At the r²SCAN level, monoclinic Ca₂YNbO₆ [P2₁/c, #14] shows a calculated VBM–CBM gap of 3.97 eV.
At the HSE level, monoclinic Rb₃La₂PuO₆ [C2/m, #12] shows a calculated VBM–CBM gap of 2.38 eV.
At the SOGGA level, V3GaO6 [R3] (on the lattice of ScV3O6) shows a calculated VBM–CBM gap of 0.00 eV.
At the r²SCAN level, hexagonal Ti₉Cr₄Co [P6₃/mmc, #194] shows a calculated VBM–CBM gap of 0.00 eV.
According to HSE, tetragonal HfTiZr₆Pd₄ [I4mm, #107] has a calculated VBM–CBM gap of 0.00 eV.
According to r2SCAN0, Au3NbTe4 [P-43m] (-1% biaxial strain in the (110) plane) has a calculated VBM–CBM gap of 2.32 eV.
According to r²SCAN, K3Pm2SmO6 [C2/m] (remark: 4f levels left out) has a calculated VBM–CBM gap of 4.20 eV.
According to r2SCAN+rVV10, orthorhombic RhTaMoO₇ [P2₁2₁2, #18] has a calculated VBM–CBM gap of 0.32 eV.